{"compound": "Br1 O1 Sr1", "space_group": "C2/m, monoclinic", "method": "HSE06+BSE", "exciton binding energy (lowest direct state) [eV]": 2.986}
{"compound": "lutetium phosphate (LuPO4)", "space_group": "P4/nbm, tetragonal", "method": "HSE06+BSE", "remark": "doubtful", "exciton binding energy (lowest direct state) [eV]": 1.515, "optical gap (lowest bright exciton) [eV]": 5.395, "refractive index n at 589 nm with electron-hole interaction": 1.892, "experimental value": "LuPO4 (I41/amd): refractive index 1.855 (at 589 nm, along c)"}
{"compound": "barium titanate (BaTiO3)", "space_group": "P21/m, monoclinic", "method": "HSE06+BSE", "exciton binding energy (lowest direct state) [eV]": 1.460, "optical gap (lowest bright exciton) [eV]": 3.885, "refractive index n at 589 nm with electron-hole interaction": 1.941, "experimental value": "BaTiO3 (P4mm): refractive index 2.39 (single crystal, wavelength not explicitly stated)"}
{"compound": "Cl3 H1 Rb4", "space_group": "Cmmm, orthorhombic", "method": "HSE06+BSE", "exciton binding energy (lowest direct state) [eV]": 1.502, "optical gap (lowest bright exciton) [eV]": 3.414, "refractive index n at 589 nm with electron-hole interaction": 1.793}
{"compound": "AgH2PO4", "space_group": "Fdd2", "method": "HSE06+BSE", "exciton binding energy (lowest direct state) [eV]": 1.950, "refractive index n at 589 nm with electron-hole interaction": 1.709}
{"compound": "Bi1 Cs3 O4", "space_group": "Imm2, orthorhombic", "method": "HSE06+BSE", "exciton binding energy (lowest direct state) [eV]": 2.135, "optical gap (lowest bright exciton) [eV]": 2.133}
{"compound": "C1 Cl3 F1", "space_group": "Pnma, orthorhombic", "system": "at 6 GPa", "method": "HSE06+BSE", "exciton binding energy (lowest direct state) [eV]": 2.067, "optical gap (lowest bright exciton) [eV]": 5.053, "refractive index n at 589 nm with electron-hole interaction": 1.841}
{"compound": "Ag2 Al1 F6 Na1", "space_group": "Fm-3m, cubic", "method": "HSE06+BSE", "exciton binding energy (lowest direct state) [eV]": 2.152}
{"compound": "ringwoodite (magnesium orthosilicate)", "system": "uniaxially strained by +1.5% along [111]", "method": "HSE06+BSE", "exciton binding energy (lowest direct state) [eV]": 0.615, "refractive index n at 589 nm with electron-hole interaction": 1.745, "experimental value": "unstrained Mg2SiO4 (olivine): refractive index 1.651 (at 589 nm, mean index)"}
{"compound": "LaYV2O8", "space_group": "I-4", "method": "HSE06+BSE", "remark": "doubtful", "exciton binding energy (lowest direct state) [eV]": 1.213, "optical gap (lowest bright exciton) [eV]": 3.794, "refractive index n at 589 nm with electron-hole interaction": 2.268}
{"compound": "potassium niobate (KNbO3)", "space_group": "Amm2, orthorhombic", "system": "biaxially strained by +2.4% in the (001) plane, cell otherwise fixed", "method": "HSE06+BSE", "exciton binding energy (lowest direct state) [eV]": 0.574, "optical gap (lowest bright exciton) [eV]": 3.786, "refractive index n at 589 nm with electron-hole interaction": 2.338, "experimental value": "unstrained KNbO3 (Amm2): refractive index 2.2 (single crystal, at 633 nm)"}
{"compound": "F2 H1 Tl1", "space_group": "R-3m, rhombohedral", "system": "uniaxially strained by -0.5% along [0001]", "method": "HSE06+BSE", "exciton binding energy (lowest direct state) [eV]": 1.043, "optical gap (lowest bright exciton) [eV]": 4.473, "refractive index n at 589 nm with electron-hole interaction": 1.817}
{"compound": "fcc Rn", "system": "input structure in space group R-3m", "method": "HSE06+BSE", "exciton binding energy (lowest direct state) [eV]": 1.127, "optical gap (lowest bright exciton) [eV]": 4.940, "refractive index n at 589 nm with electron-hole interaction": 1.719}
{"compound": "gallium vanadate (GaVO4)", "space_group": "I-4, tetragonal", "system": "at 6 GPa", "method": "HSE06+BSE", "exciton binding energy (lowest direct state) [eV]": 1.756, "optical gap (lowest bright exciton) [eV]": 3.816, "refractive index n at 589 nm with electron-hole interaction": 1.998}
{"compound": "H8TiN2F6", "space_group": "P-3m1", "system": "at 3 GPa", "method": "HSE06+BSE", "exciton binding energy (lowest direct state) [eV]": 3.340, "optical gap (lowest bright exciton) [eV]": 4.966, "strong-absorption edge at α = 10 × 10⁴ cm⁻¹ [eV]": 4.901, "reflectivity R(λ = 589 nm) [%]": 5.698, "index of refraction at 589 nm": 1.627}
{"compound": "Br1 H1 S1 Ti1", "space_group": "R3m, rhombohedral", "method": "HSE06+BSE", "exciton binding energy (lowest direct state) [eV]": 0.295, "optical gap (lowest bright exciton) [eV]": 1.903, "strong-absorption edge at α = 10 × 10⁴ cm⁻¹ [eV]": 1.801}
{"compound": "Ba2 Br2 Mg1 S2", "space_group": "I4/mmm, tetragonal", "method": "HSE06+BSE", "exciton binding energy (lowest direct state) [eV]": 0.537, "refractive index n at 589 nm with electron-hole interaction": 2.214}